DFT results

Crystal; Space group; System; Method; Remark; Result; experiment
AlBa3GeLaO8; #11; -; HSE06 hybrid DFT; -; calculated E_gap 5.56 eV; -
SnV4O12; C2; -; r2SCAN meta-GGA; -; "electron polaron level depth (E_CBM − ε_pol) 1.19 eV; E_ST (electron) 0.46 eV; depth of the self-trapped electron level on V 1.19 eV"; -
Al4InS7; #31; -; r²SCAN shifted to the HSE06 gap; -; "static refractive index n(0) 2.22; ε_∞ 4.94; real part of the complex refractive index at 589 nm 2.38; optical birefringence (λ → ∞) 0.070; refractive-index anisotropy at 589 nm 0.224; absorption threshold for vertical transitions at α = 1 μm⁻¹ 1.44 eV"; -
B-Ta2O5; C2/c; B on Ta's site, in the growth that favours it most; r²SCAN with HSE06 band edges; -; "charge-state +4 formation energy (E_F at the VB maximum) 0.12 eV; charge-state +3 formation energy (E_F at the VB maximum) 0.31 eV; charge-state +2 formation energy (E_F at the VB maximum) 1.43 eV; charge-state +1 formation energy (E_F at the VB maximum) 2.58 eV; charge-state -1 formation energy (E_F at the VB maximum) 5.86 eV; charge-state -2 formation energy (E_F at the VB maximum) 7.04 eV"; -
a-SiO0.8N0.8 on Si3Ge; -; -; r2SCAN meta-GGA; "a learned potential made the glass; this method failed its lab check"; "insulator density 2.489 g/cm3; insulator ε_∞ 2.884"; -
O6PrSbSr2; #14; -; r2SCAN meta-GGA; -; "D_calc 5.93 g/cm3; decomposition energy (negative if stable) -19 meV/atom"; O6PrSbSr2 (tetragonal): density 6.02 g/cm³
LiCaAlSi2; I-4m2; -; r2SCAN meta-GGA; -; formation energy per atom -0.40 eV per atom; -
BrI2Pt; #15; -; DFT (PBEsol); -; average volume per atom 30.8 A^3/atom; -
Br4OReTl; #12; -; r²SCAN+rVV10; -; "electric field gradient V_zz at Tl -3.77 ×10²¹ V/m²; asymmetry parameter of the electric field gradient at Tl 0.98; electric field gradient V_zz at Re -37.6 ×10²¹ V/m²; asymmetry parameter of the electric field gradient at Re 0.13; magnitude of e²qQ/h at the Re site 1763 MHz; maximum rhenium nuclear quadrupole resonance (NQR) frequency 527 MHz"; -
ordered Mg0.5Zn0.5S; #33; -; B3LYP; -; calculated E_gap 4.17 eV; -
AlBi4In4Sb; #1; -; r²SCAN+D3(BJ)-ATM; -; DOS near E_F (about ±0.4 eV) 0.063 states/eV per atom; -
AuGa2Sc3; #123; (110) slab, thickness t = 4.8 Å; HSE06 hybrid DFT; -; calculated E_gap 0.00 eV; -